DFT results

formula, symmetry, method, result
PdCu7, Fm-3m, GGA-PBEsol, conventional cell volume (32 atoms) 377.4 Å³
AlGa2BP4, #6, PET-MAD-S 1.6 (machine-learned potential), conventional cell volume 144.2 Å³; number of atoms in the cell 8
Ba(OH)2·H2O, #8, r2SCAN+rVV10, conventional cell volume 159.8 Å³; number of formula units Z 2
ordered TiTa0.5Nb0.5, #71, r2SCAN+rVV10, conventional cell volume (8 atoms) 140.4 Å³
TaSiCl8, #2, r2SCAN+rVV10, conventional cell volume 532.4 Å³; number of atoms in the cell 20
WHfAg2O6, #146, GGA-PBEsol, "conventional cell volume (hexagonal axes, 30 atoms) 400.4 Å³"
ordered Ta0.25Nb0.75V2, #156, r²SCAN, conventional cell volume 180.4 Å³; number of atoms in the cell 12; volume per atom 15.03 Å³
Cu2CdGeSe2S2, P1, r²SCAN, conventional cell volume (8 atoms) 171.5 Å³; volume per atom 21.44 Å³
Ti3GaC, Pm-3m, HSEsol+SOC, conventional cell volume 68.86 Å³; number of atoms in the cell 5; volume per atom 13.77 Å³
Co2MnB2, #65, r²SCAN, conventional cell volume (Z = 2) 92.40 Å³; volume per atom 9.240 Å³
FeGdCsO3, #11, r2SCAN+U, conventional cell volume (12 atoms) 226.6 Å³
Sn2Zr5C3, #166, r²SCAN, conventional cell volume (hexagonal axes) 512.7 Å³; number of atoms in the cell 30; volume per atom 17.09 Å³
Ga2Nd2SrO7, #63, r²SCAN, conventional cell volume 599.5 Å³; number of formula units Z 4; volume per atom 12.49 Å³
Ga6AlP3Bi4, R3m, GGA-PBEsol, "conventional cell volume (hexagonal axes, 42 atoms) 1112 Å³"
NiLaGe2, #63, r²SCAN, conventional cell volume 309.3 Å³; number of atoms in the cell 16
CdInF2Cl, #99, LDA, conventional cell volume (5 atoms) 102.6 Å³